| compound | space group | case | functional | remark | ΔEf [eV] |
|---|---|---|---|---|---|
| Sr3Pt7Au2 intermetallic | C2/m, monoclinic | neutral Pt-on-Au antisite (Pt_Au), 36-atom cell, chemical potentials of the pure elements | DFT-HSE06 | doubtful: it includes the strain energy of another functional's geometry | -0.09 |
| lithium tantalum oxide Li3TaO4 | P2/c, monoclinic | neutral O vacancy (V_O), 4g position, fractional coordinates 0.43, 0.39, 0.57, O-rich chemical potential | DFT-r2SCAN | - | 6.56 |
| titanium osmium silicide TiOsSi | Ima2, orthorhombic | neutral Os vacancy (V_Os), 4a site (0, 0, 0.33), Os-rich conditions | DFT-r2SCAN | Another defect let the crystal relax to a form that is 3 meV per atom lower, so the crystal may be unstable, though in a metal so small a gain may come from the sampling of k-points | 1.86 |
| Ta2W2S7Te | P1 | neutral S vacancy (site 6 of 7), 24-atom cell, from the pure elements | r2SCAN+D3(BJ)-ATM | doubtful: it includes the strain energy of another functional's geometry | 3.14 |
| Ca2Zn3Ga4Sn intermetallic | P-4m2, tetragonal | neutral Sn-on-Ca antisite (Sn_Ca), 30-atom cell, chemical potentials of the pure elements | DFT-HSE06 | doubtful: it includes the strain energy of another functional's geometry | 2.44 |
| CaCu12 intermetallic | C2/m, monoclinic | neutral C in an interstitial position (C_i), supercell of 26 atoms, under calcium-rich conditions | r2SCAN+D4 | - | 1.93 |
| Heusler Ni2ScSn | - | neutral Ni vacancy (V_Ni), under nickel-rich conditions | DFT-r2SCAN | - | 0.10 |
| ordered InAs0.75P0.25 | Pmm2, orthorhombic | neutral P vacancy (V_P), under phosphorus-rich conditions | r2SCAN+rVV10 | - | 2.70 |
| manganese gallium carbide Mn3GaC | Pm-3m, cubic | neutral Mn vacancy (V_Mn), under manganese-rich conditions | DFT-r2SCAN | - | 1.34 |
| AgCd2InSe4 | I-42m | neutral Se vacancy, Se-rich | r2SCAN+rVV10 | - | 2.49 |
| Sc2MnNi2 intermetallic | C2/m, monoclinic | neutral Mn vacancy (V_Mn), 30-atom cell, chemical potentials of the pure elements | DFT-HSE06 | doubtful: it includes the strain energy of another functional's geometry | 1.57 |
| CrIr2Zn | P4/mmm | neutral Cr vacancy, 32-atom cell, from the pure elements | DFT-PBEsol | - | 3.20 |